## Cs4NiAu3O in Cm
GGA-PBE results
unit cell volume: 2772 Å³
number of atoms in the cell: 72

## hexagonal WO3 in P6/mmm
SevenNet-0 (machine-learned potential) results
volume of the conventional unit cell (Z = 3): 188.4 Å³

## HfSnO4 in I41/a
GGA-PBEsol results
unit-cell volume: 272.0 Å³
number of atoms in the cell: 24

## Li3Tl2Br5 in C2/m
HSE results
unit cell volume: 569.8 Å³
number of formula units Z: 2

## CoTaTe2 in P3m1
r2SCAN+rVV10 results
unit cell volume (Z = 1): 94.64 Å³

## Ti2GaN in P63/mmc
BEEF-vdW results
unit cell volume (Z = 2): 105.2 Å³

## PuSc2B2 in P-6m2
GGA-PBE results
conventional cell volume (5 atoms): 78.40 Å³
volume per atom: 15.68 Å³

## Ti3Fe2Ga in P4/mmm
r²SCAN results
unit cell volume: 85.08 Å³
number of formula units Z: 1

## stishovite (SiO2)
r²SCAN results
unit cell volume (6 atoms): 46.74 Å³

## ordered W0.5Mo0.5O3 in Imma
r²SCAN results
volume of the conventional unit cell: 450.6 Å³
number of atoms in the cell: 32

## TiO in P-6m2
vdW-DF2 results
conventional cell volume: 20.74 Å³
number of formula units Z: 1

## NaSbS2 in Pm
r2SCAN+rVV10 results
conventional cell volume (4 atoms): 93.96 Å³
volume per atom: 23.49 Å³